Calculated properties

[SevenNet-l3i5 (machine-learned potential)] Al2 Ga1 In1 O6 in #8: cell volume = 223.7 Å³, number of formula units Z = 2
[DFT (r2SCAN)] Ta2WAl in P4/mmm: cell volume V (Z = 1) = 67.25 Å³
[DFT (r2SCAN)] Bi1 Eu1 F1 Se2 in #129: volume of the unit cell = 244.0 Å³, number of atoms in the cell = 10
[HSEsol] Al1 B1 S3 in #2: conventional cell volume = 195.8 Å³, number of atoms in the cell = 10, volume per atom = 19.58 Å³
[hybrid DFT (HSE06)] As8 Cd1 Si4 Zn3 in #1: volume of the conventional unit cell = 356.3 Å³, number of atoms in the cell = 16
[DFT-PBE] Cd1 O4 Zn3 in #156: cell volume = 107.8 Å³, number of atoms in the cell = 8
[DFT (r2SCAN)] thallium antimonide in #12: unit cell volume (8 atoms) = 264.1 Å³
[PET-OMat-S (machine-learned potential)] rock-salt PbTe in Fm-3m: unit cell volume = 284.0 Å³, number of formula units Z = 4
[DFT (r2SCAN)] Mo2 Ni1 Ru1 in #139: unit cell volume = 109.9 Å³, number of formula units Z = 2
[r2SCAN+SOC] Hf4 In1 N2 Pt1 in #187: unit cell volume (Z = 1) = 127.7 Å³
[BLYP+D3(BJ)] hexagonal dilithium peroxide in #194: unit cell volume = 62.79 Å³, number of atoms in the cell = 8
[DFT-PBEsol] Hf1 O6 Sn1 Sr2 in #87: unit cell volume = 267.3 Å³, number of formula units Z = 2, volume per atom = 13.36 Å³